tetragonal intermetallic Nd2Co2In (space group P4/mbm, #127) by r2SCAN -> modulus of rigidity (G) 27 GPa, elastic modulus 71 GPa
cubic intermetallic NbV2 (space group Fd-3m, #227), spin-orbit: if heavy by r2SCAN with the coupling to phonons -> linear specific heat coefficient γel (r2SCAN, incl. any SOC correction) 34.06 mJ/(mol K²)
monoclinic intermetallic Sr2Zn2Ga3 (space group C2/m, #12) by r2SCAN -> modulus of rigidity (G) 22.7 GPa, elastic modulus 58.0 GPa, Poisson's ratio (μ) 0.28, mass density 5.02 g/cm^3, modulus of hydrostatic compression 42.5 GPa, universal anisotropic index 0.93
rhombohedral intermetallic YCuAu4Zn2 (space group R-3m, #166) by r2SCAN -> second-order elastic constant C11 185 GPa, second-order elastic constant C12 95.3 GPa, second-order elastic constant C13 88.7 GPa, second-order elastic constant C33 123 GPa, second-order elastic constant C44 27.6 GPa, second-order elastic constant C14 -21.6 GPa
CaCo5As3 (space group Cmcm) by r2SCAN -> mass density 7.21 g/cm^3, energy above the lowest-energy combination of other phases 69 meV/atom, cohesive energy Ec 4.12 eV/atom, N(EF) 0.36 per eV per atom
wurtzite zinc monoxide, pair made of a vacant oxygen site and a substitutional silver impurity at the zinc site (Va(O)–Ag(Zn)) by HSE06 -> pair binding energy for (Ag(Zn)–Va(O))•• formed from Ag(Zn)× + Va(O)•• (positive if bound) 0.86 eV, pair binding energy for (Ag(Zn)–Va(O))• formed from Ag(Zn)′ + Va(O)•• (positive if bound) 1.75 eV, pair binding energy for (Ag(Zn)–Va(O))′ formed from Ag(Zn)′ + Va(O)× (positive if bound) 1.73 eV
monoclinic intermetallic Ni2Ir2Cu (space group C2/m, #12) by r2SCAN+rVV10 -> average volume per atom 12 Å3/atom
rhombohedral hafnium(IV) sulfide (space group R-3m, #166), substitutional phosphorus impurity at the sulfur site (P(S)), 6c site at fractional coordinates (0, 0, 0.38), growth optimized for forming this defect by r2SCAN+rVV10 with HSE06 band edges (remark: further charges may be stable) -> formation energy in the +2 charge state with the Fermi level at the valence band maximum 0.63 eV, formation energy in the +1 charge state with the Fermi level at the valence band maximum 1.47 eV, formation energy in the 0 charge state with the Fermi level at the valence band maximum 1.94 eV, formation energy in the -1 charge state with the Fermi level at the valence band maximum 2.59 eV
tetragonal LiMn14S14I (space group I-4, #82) by HSE06 -> average volume per atom 23 Å3/atom
hexagonal zinc zirconium nitride (ZnZr4N3) (space group P6_3/mmc, #194) by r2SCAN -> Re εr at 633 nm wavelength -3.4, ε″(633 nm) 18
tetragonal intermetallic Ti4NiIr3 (space group I4/mmm, #139) by r2SCAN -> computed band gap 0.0 eV
orthorhombic barium zinc nitride (Ba2ZnN) (space group Pnma, #62) by r2SCAN+rVV10 -> plasma energy 1.93 eV, Fermi velocity vF (rms) 3.01 ×10⁵ m/s, ρλ 41.8 ×10⁻¹⁶ Ω m², minimum plasma energy ħω_p 1.72 eV, largest principal value of ωp 2.09 eV, best-axis ρλ 37.5 ×10⁻¹⁶ Ω m²
hexagonal potassium molybdenum selenide (KMo3Se3) (space group P6_3/m, #176) by r2SCAN, for the best-conducting or the mean polarisation -> photon energy for an interband contribution of 1 to the imaginary permittivity (light polarized along the best-conducting direction or polarization-averaged) 1.94 eV, lowest plasmon energy for the most conductive or the average polarisation 0.79 eV
orthorhombic scandium hafnium titanium nitride (Sc2Hf5Ti2N10) (space group Cmcm, #63) by r2SCAN -> formation energy -2.0 eV/atom
orthorhombic YAuOS (space group Cmme, #67), under biaxial strain of -1% in the (001) plane by PBEsol (remark: doubtful: the gap is so narrow that the bands may be inverted) -> electron effective mass m* 0.74 m_0
tetragonal gallium aluminum nitride (GaAlN2) (space group P4/mmm, #123), +1.5% uniaxial strain parallel to [100] by r2SCAN (remark: doubtful: the differences between the cells may be largely numerical noise or rounding) -> lowest optical-branch frequency at the BZ center (negative for an imaginary mode) 221.7 cm^-1
orthorhombic potassium lithium tantalum oxide (K2LiTa3O9) (space group Cmmm, #65) by HSE06 -> computed Eg^dir 3.72 eV
monoclinic manganese zinc germanide (Mn3Zn2Ge5) (space group P2_1/m, #11) by r2SCAN -> average volume per atom 16 Å3/atom
monoclinic gallium aluminum antimonide (GaAl2Sb3) (space group Cc, #9), substitutional magnesium impurity at the gallium site (Mg(Ga)), under the most favorable growth conditions for the defect by r2SCAN+rVV10 with HSE06 band edges -> formation energy (EF = Eg/2) 0.19 eV
Ni2V2O7 (space group C2/m), (110) surface, ending in O over O and Ni, from the bulk band edges by r2SCAN+U -> E_vac − E_CBM 5.4 eV
monoclinic mercury monoxide (space group C2/c, #15) by r2SCAN+D3(BJ) -> unit cell dimension a 6.359 Å, cell length b 3.519 Å, lattice parameter c 6.566 Å, mass density 11.07 g/cm^3, mean nearest-neighbour distance 2.060 Å, mean separation ⟨d⟩ between mercury and its 2 closest neighbors 2.060 Å [lab value: HgO (Pnma): density = 11.14 g/cm³ (293 K, red form)]
orthorhombic intermetallic Ti6Pd5Au (space group Immm, #71) by r2SCAN -> magnitude of ms(Ti) with SOC 0.69 μB
trigonal lithium uranium iodide (LiUI6) (space group P-31m, #162) by r2SCAN+rVV10 -> absolute value of the nuclear quadrupole coupling constant of iodine 237 MHz, I NQR frequency ν_NQR (highest line) 64.8 MHz
hexagonal intermetallic YZrCu2Al2 (space group P-6m2, #187) by PBEsol -> bulk modulus 98 GPa
C11H9CdN7O4 (space group P-1) by r2SCAN+rVV10 -> electron effective mass m* 6.30 m_0
monoclinic lithium gallium iodide (LiGaI3) (space group P2_1/m, #11) by r2SCAN+rVV10 (remark: without LO-TO splitting) -> top zone-centre optical mode 282 cm^-1
monoclinic Pt(NH3)2(OH)Cl·H2O (space group P2_1/c, #14) by r2SCAN+rVV10 -> electron density-of-states effective mass 9.8 m_0, Nc at 300 K 7.7e+20 cm^-3, energy separation between the two lowest conduction bands 0.00 eV, hole effective mass mh* 47 m_0, hole density-of-states effective mass 23 m_0, hole effective density of states (Nv) at 300 K 2.7e+21 cm^-3
amorphous Hf82La9Sc9 oxide by r2SCAN with HSE06's shift (remark: a learned potential made the glass) -> computed Tauc bandgap Eg 5.433 eV, refractive index at 633 nm 2.104
monoclinic strontium cadmium chloride (SrCd5Cl12) (space group C2/m, #12) by r2SCAN+rVV10 -> average net Bader charge per Sr atom 1.62 e, average net Bader charge per Cd atom 1.21 e, average net Bader charge per Cl atom -0.64 e
ScCuSe2 (space group R-3m) by HISS -> lowest optical-branch frequency at the BZ center (negative for an imaginary mode) 66.85 cm^-1
β-bismuth tetratitanate by BEEF-vdW -> computed band gap 2.1 eV [lab value: Bi2Ti4O11 (monoclinic, C2/c): optical gap = 3.24 eV (powder, UV-Vis diffuse reflectance)]
tetragonal strontium cadmium manganese fluoride (SrCd2MnF8) (space group I-4, #82) by r2SCAN+U -> Mn local moment 4.26 μB